Computed values

r²SCAN + SOC predicts that Tl₄BiF₇ in C2/m has a VB spin splitting of 0.00 meV, a linear-in-k valence-band spin-splitting parameter of 0.00 eV Å, a CB spin splitting of 0.00 meV and a conduction-band spin-splitting coefficient α of 0.00 eV Å. r²SCAN predicts that Y6Ag5Sb in Immm has a L* (CIELAB colour) of 72, an a* (CIELAB colour) of 3, a b* coordinate in CIELAB colour space of 7 and a CIELAB chroma C* of 7. r²SCAN predicts that YMg2 in Fd-3m has a L* (CIELAB colour) of 75, an a* (CIELAB colour) of -2, a b* coordinate in CIELAB colour space of -4 and a CIELAB chroma C* of 4. r²SCAN predicts that Zr3N4 in R-3m (at 300 K) has a third- to second-order force ratio F_3/F_2 in percent at classical thermal displacements of 12, a percentage contribution of four-phonon processes to the scattering of heat-carrying phonons of 19 and a percentage contribution of tunneling to thermal conductivity of 12.